Computed values

crystal  space group  system  functional  remark  result  experiment
Ge3Te8Ti  P2, No. 3  -  optB86b-vdW  -  density of states within about 0.4 eV of the Fermi level 0.495 states/eV per atom  -
wurtzite AlAs  P63mc  O on As's site  r2SCAN with HSE06 band edges  -  zero phonon line (hole capture at charge 0) 1.31 eV; relaxation energy (hole capture at charge 0) 0.48 eV; mean phonon energy (hole capture at charge 0) 31 meV; lower bound on the Huang Rhys factor (hole capture at charge 0) 15.3; classical barrier to nonradiative capture (hole capture at charge 0) 0.36 eV; emission peak if radiative (hole capture at charge 0) 0.83 eV  -
C7H11Cl3O  P-1  -  r2SCAN+rVV10  -  energy above hull 155 meV/atom; cohesive energy 4.20 eV/atom; density 1.55 g/cm³  -
Ba2CuF6  Cmce  -  r2SCAN+U+rVV10  -  bulk modulus 68 GPa  -
K2RhF6  P-3m1  -  DFT-r2SCAN  -  electron density of states mass 9.5 m_e; effective density of conduction states at 300 K 7.4e+20 per cm³; distance to the next conduction band of its spin 2.22 eV; hole mass 12 m_e; hole density of states mass 16 m_e; effective density of valence states at 300 K 1.6e+21 per cm³  -
AgBS2  Cc, No. 9  at p = 4 GPa  DFT-r2SCAN  without LO-TO splitting  highest zone-center phonon 951 cm⁻¹  -
Ag2CaCu9  R-3m, No. 166  -  DFT-r2SCAN  -  formation energy 0.0 eV per atom  -
InGa3P3Sb  P3m1  at 1 GPa  PET-OMat-S (machine-learned potential)  -  lowest optical phonon at the zone centre (negative if imaginary) 34.84 cm⁻¹  -
As2S2Se  Pnma, No. 62  window: 150 450  HSE06+D3  -  strongest Raman line between 150 and 450 cm⁻¹ in HSE06 264 cm⁻¹; scattering efficiency of the strongest Raman line between 150 and 450 cm⁻¹ in HSE06 4913.4 10⁻⁹ per cm and steradian; scattering efficiency of all the Raman lines between 150 and 450 cm⁻¹, longitudinal ones aside, in HSE06 13072.7 10⁻⁹ per cm and steradian; share of the strongest Raman line between 150 and 450 cm⁻¹ in the spectrum's area, in HSE06 30 %; highest vibration at Γ, without the longitudinal shift, in HSE06 406 cm⁻¹  -
As2Se3TeY6  C2/m, No. 12  -  r2SCAN+rVV10  -  elastic constant (C11) 178 GPa; elastic constant (C12) 27.1 GPa; elastic constant (C13) 31.6 GPa; elastic constant (C22) 141 GPa; elastic constant (C23) 72.0 GPa; elastic constant (C33) 133 GPa  -
BiGaLi4O6  C2, No. 5  -  DFT-r2SCAN  -  electron density of states mass 0.62 m_e; effective density of conduction states at 300 K 1.2e+19 per cm³; distance to the next conduction band 4.12 eV; hole mass 2.7 m_e; hole density of states mass 12 m_e; effective density of valence states at 300 K 1e+21 per cm³  -
CuF8Hg2Na  Cmmm, No. 65  -  DFT-r2SCAN  -  hole mass (along a) 5.2 m_e; hole mass (along c) 5.5 m_e; hole mass (along b) 10 m_e  -
InNSc2  P6_3/mmc, No. 194  -  DFT-PBEsol  -  volume 17 Å³ per atom  -
CrOsTa2  P4/mmm, No. 123  -  PET-OMat-S (machine-learned potential)  -  formation energy -0.3 eV per atom  -
Ag4Ba3Ga4  Immm, No. 71  -  DFT-r2SCAN  -  unscreened plasma energy of free electrons 3.66 eV; least unscreened plasma energy over polarisations 2.72 eV; lowest plasmon 9.66 eV; plasmonic quality −ε1/ε2 at 633 nm 1.2; sunlight absorbed by an opaque piece 31 %; daylight through a 10 nm film 43 %  -
trigonal lanthanum oxide (0001) on a zirconium silicate (100) substrate  -  -  r2SCAN+rVV10 with HSE06 band edges  -  valence offset (film less substrate) 1.10 eV; conduction offset (film less substrate) -0.115 eV  -
tungsten tetrachloride  C2/m, No. 12  -  DFT-HSE06  -  calculated band gap 1.1 eV  -
amorphous Ta54Mg37Hf9 oxide  -  -  r2SCAN+rVV10  a learned potential made the glass  density 7.00 g/cm³  -
Zr4AlGe7  I-4m2  -  DFT-r2SCAN  -  unscreened plasma energy of free electrons 2.71 eV; least unscreened plasma energy over polarisations 1.83 eV; lowest plasmon 17.69 eV; sunlight absorbed by an opaque piece 43 %; daylight through a 10 nm film 16 %; width of hyperbolic range 0.00 eV  -
lead selenide  P6_3mc, No. 186  -  r2SCAN+rVV10  -  density 7.453 g/cm³; mean distance to the nearest neighbour 2.801 Å; lattice constant a 4.119 Å; lattice constant c 17.36 Å; mean distance from the Pb site to its 3 nearest neighbours 2.801 Å  PbSe (Fm-3m): density = 8.15 g/cm³ (300 K)
InMo2O8Sc  P-3m1, No. 164  -  r2SCAN+U  -  electron density of states mass 4.0 m_e; effective density of conduction states at 300 K 2e+20 per cm³; distance to the next conduction band 0.00 eV; hole mass 3.0 m_e; hole density of states mass 3.7 m_e; effective density of valence states at 300 K 1.8e+20 per cm³  -
lanthanum calcium oxyborate  Cm, No. 8  -  r2SCAN+D4  -  isotropic shear modulus 41.5 GPa; isotropic Young's modulus 110 GPa; isotropic Poisson's ratio 0.325; elastic constant C11 161 GPa; elastic constant C12 70.4 GPa; elastic constant C13 86.4 GPa  -
Sr6Sb2O11  P1  -  r2SCAN shifted to the HSE06 gap  -  refractive index at long wavelengths 1.82; electronic permittivity 3.31; refractive index at 589 nm 1.85; birefringence at long wavelengths 0.015; birefringence at 589 nm 0.016; Abbe number 42  -
actinium iodide  P6_3/m, No. 176  -  r2SCAN+rVV10  -  field gradient Vzz (Ac) -6.07 ×10²¹ V/m²; field gradient's asymmetry (Ac) 0.00; field gradient Vzz (I) -12.7 ×10²¹ V/m²; field gradient's asymmetry (I) 0.51; quadrupole coupling size (I) 211 MHz; highest NQR line (I) 60.3 MHz  -